First-principles data

1. Ba2Zn4Ga3Si (P-4m2): DFT-r2SCAN Ba 5d partial density of states at the Fermi level per eV per Ba atom 0.58, Zn 3d partial density of states at the Fermi level per eV per Zn atom 0.017, Ga 4s partial density of states at the Fermi level per eV per Ga atom 0.061, Ga 4p partial density of states at the Fermi level per eV per Ga atom 0.61, Si 3p partial density of states at the Fermi level per eV per Si atom 0.56
2. AuPdZn (Cm): DFT-r2SCAN Pd 4d partial density of states at the Fermi level per eV per Pd atom 0.14, Au 5d partial density of states at the Fermi level per eV per Au atom 0.058, Zn 3d partial density of states at the Fermi level per eV per Zn atom 0.005